We ran r²SCAN+rVV10 on HoOBr (R-3m) (remark: 4f levels left out) and found that its exfoliation energy is 14.5 meV Å⁻², its monolayer ionization potential is 7.60 eV, its theoretical ΔE (lowest direct gap − fundamental gap, free-standing 1L) is 0.53 eV, its theoretical Eg(monolayer) − Eg(bulk) is 0.04 eV and its vacuum level difference across the freestanding monolayer is 0.00 eV.
We ran r²SCAN+rVV10 on YO (P-3m1) and found that its exfoliation energy is 125.8 meV Å⁻², its exfoliation energy per atom is 377 meV atom⁻¹, its work function of the layer is 3.77 eV, its monolayer total magnetic moment is 0.99 μB per formula unit and its monolayer thickness t (top to bottom atomic plane) is 2.82 Å.